1. schafarzikite-type MgSb₂O₄, nickel incorporated on the magnesium sublattice: r2SCAN with HSE06 band edges full width at half maximum of the emission band at 300 K for electron capture at charge +1 0.64 eV
2. monoclinic arsenic(III) selenide [P2₁/c, no. 14], interstitial ruthenium: HSE06 full width at half maximum of the emission band at 300 K for electron capture at charge +2 0.24 eV
3. rhombohedral K₂Sn(NH₂)₆ [R3̄, no. 148], europium incorporated on the potassium sublattice: r2SCAN with HSE06 band edges (remark: further charges may be stable) full width at half maximum of the emission band at 300 K for electron capture at charge +2 0.49 eV
4. MgZnSe2 [I-42d], interstitial Se: r2SCAN+rVV10 with HSE06 band edges full width at half maximum of the emission band at 300 K for electron capture at charge +1 0.33 eV
5. orthorhombic Sr₅CaAl₂O₈F₂ [Fmm2, no. 42], sulfur incorporated on the fluorine sublattice: r2SCAN with HSE06 band edges (remark: further charges may be stable) full width at half maximum of the emission band at 300 K for electron capture at charge 0 0.69 eV
6. monoclinic Li₄Ca₂MgSi₂N₆ [C2/m, no. 12], calcium vacancy defect: r2SCAN with HSE06 band edges full width at half maximum of the emission band at 300 K for electron capture at charge +2 0.66 eV
7. orthorhombic MgB₂C₂ [Cmce, no. 64], boron vacancy defect, site 8f at 0 0.09 0.22: r2SCAN with HSE06 band edges (remark: further charges may be stable) full width at half maximum of the emission band at 300 K for electron capture at charge 0 0.40 eV
8. orthorhombic scandium oxide chloride (ScOCl) [Pmmn, no. 59], fluorine incorporated on the oxygen sublattice: r2SCAN+rVV10 with HSE06 band edges (remark: further charges may be stable) free-to-bound emission linewidth at 300 K (hole capture in charge state 0) 0.57 eV